formula	symmetry	method	result
monoclinic Ac2 Mg1 O6 Zr1	#14	r²SCAN	energy above hull 0.0 meV/atom; cohesive energy 6.74 eV/atom; density 7.99 g/cm³; formation energy with spin-orbit coupling -3.590 eV/atom
trigonal Ca1 O6 Si1 Te1	#149	r²SCAN	energy above hull 10 meV/atom; cohesive energy 5.20 eV/atom; density 4.55 g/cm³; formation energy with spin-orbit coupling -2.299 eV/atom
Cs2KPuBr6	Fm-3m	r²SCAN+U	energy above hull 24 meV/atom; density 4.02 g/cm³
tetragonal Au2 Ca1 O8 Sr4	#139	r²SCAN	energy above hull 42 meV/atom; cohesive energy 4.77 eV/atom; density 6.91 g/cm³; formation energy with spin-orbit coupling -2.195 eV/atom
monoclinic ordered Sr$_{0.25}$Ca$_{0.75}$MgSi$_2$O$_6$	#3	r²SCAN	energy above hull 2 meV/atom; cohesive energy 6.20 eV/atom; density 3.41 g/cm³
monoclinic Ba1 Cr1 F5	#15	r²SCAN+U	energy above hull 95 meV/atom; density 3.86 g/cm³
C4H9CaCl2N3O11	P-1	r²SCAN+rVV10	energy above hull 613 meV/atom; cohesive energy 4.05 eV/atom; density 2.10 g/cm³
trigonal Ag2 I6 Pt1	#162	r²SCAN+rVV10	energy above hull 7 meV/atom; cohesive energy 2.56 eV/atom; density 6.28 g/cm³; formation energy with spin-orbit coupling -0.191 eV/atom
cubic Gd1 Li1 Ni1 Sn1	#216	r²SCAN	energy above hull 0.0 meV/atom; cohesive energy 3.95 eV/atom; density 8.02 g/cm³; formation energy with spin-orbit coupling -0.574 eV/atom
triclinic C$_{32}$H$_{26}$CoF$_6$N$_4$O$_6$	#2	r²SCAN+rVV10	energy above hull 266 meV/atom; cohesive energy 5.10 eV/atom; density 1.69 g/cm³
orthorhombic F6 Pu1 Rb1 V1	#74	r²SCAN+U	energy above hull 90 meV/atom; density 5.46 g/cm³
trigonal O8 P2 Sr1 Zr1	#164	r²SCAN	energy above hull 30 meV/atom; cohesive energy 6.12 eV/atom; density 3.63 g/cm³
orthorhombic Cs1 O6 Pa1 W1	#74	r²SCAN	energy above hull 27 meV/atom; cohesive energy 6.50 eV/atom; density 6.67 g/cm³; formation energy with spin-orbit coupling -2.940 eV/atom
orthorhombic Ir1 O7 Pb3	#63	r²SCAN	energy above hull 24 meV/atom; cohesive energy 4.27 eV/atom; density 10.33 g/cm³; formation energy with spin-orbit coupling -0.972 eV/atom
trigonal Am1 K3 O6 Sb2	#164	r²SCAN	energy above hull 0.0 meV/atom; cohesive energy 4.27 eV/atom; density 4.96 g/cm³; formation energy with spin-orbit coupling -2.029 eV/atom
C11H10N2O	Cc	r²SCAN+rVV10	energy above hull 262 meV/atom; cohesive energy 5.05 eV/atom; density 1.49 g/cm³
orthorhombic Co1 Mn1 O4	#26	r²SCAN+U+rVV10	energy above hull 145 meV/atom; density 4.84 g/cm³
orthorhombic Br2 F2 Ta1	#71	r²SCAN+rVV10	energy above hull 0.0 meV/atom; cohesive energy 4.83 eV/atom; density 5.94 g/cm³; formation energy with spin-orbit coupling -2.211 eV/atom
orthorhombic Ge1 H2 Sr3	#63	r²SCAN+rVV10	energy above hull 53 meV/atom; cohesive energy 3.05 eV/atom; density 3.73 g/cm³
Rb3ScAs2	Ibam	r²SCAN+rVV10	energy above hull 0.0 meV/atom; cohesive energy 2.99 eV/atom; density 3.44 g/cm³
trigonal Mg2 Na14 S9	#147	r²SCAN	energy above hull 0.0 meV/atom; cohesive energy 3.15 eV/atom; density 1.85 g/cm³
Cs5Sb2Br2	Cmce	r²SCAN+rVV10	energy above hull 29 meV/atom; cohesive energy 2.62 eV/atom; density 4.21 g/cm³; formation energy with spin-orbit coupling -1.237 eV/atom
tetragonal Al1 Mn1 Rh1 Ti1	#119	r²SCAN	energy above hull 27 meV/atom; cohesive energy 4.90 eV/atom; density 6.74 g/cm³
Rb2Li2GeO4	P-1	r²SCAN	energy above hull 0.0 meV/atom; cohesive energy 4.20 eV/atom; density 3.96 g/cm³
CsLiMoBr6	C2	r²SCAN+U+rVV10	energy above hull 94 meV/atom; density 3.70 g/cm³
trigonal Ra1 Sr2 Te3	#164	r²SCAN+rVV10	energy above hull 15 meV/atom; cohesive energy 4.19 eV/atom; density 5.40 g/cm³; formation energy with spin-orbit coupling -2.003 eV/atom
Cs2RbKV2O7	C2/m	r²SCAN	energy above hull 0.0 meV/atom; cohesive energy 4.96 eV/atom; density 3.88 g/cm³
monoclinic Na2 Pu1 Sb1 Te4	#10	r²SCAN+rVV10	energy above hull 8 meV/atom; cohesive energy 3.29 eV/atom; density 6.01 g/cm³; formation energy with spin-orbit coupling -0.922 eV/atom
cubic Br12 Cs4 Mn3 Sn1	#229	r²SCAN+U+rVV10	energy above hull 24 meV/atom; density 4.48 g/cm³; formation energy with spin-orbit coupling -1.542 eV/atom
Ce$_2$Hf$_2$O$_7$ pyrochlore	-	r²SCAN+U	energy above hull 0.0 meV/atom; density 8.09 g/cm³
monoclinic C1 Li1 Mn1 Na1 O7 P1	#4	r²SCAN+U	energy above hull 12 meV/atom; density 2.78 g/cm³
monoclinic C$_{12}$H$_4$Cl$_4$S$_4$	#14	r²SCAN+rVV10	energy above hull 248 meV/atom; cohesive energy 4.94 eV/atom; density 2.00 g/cm³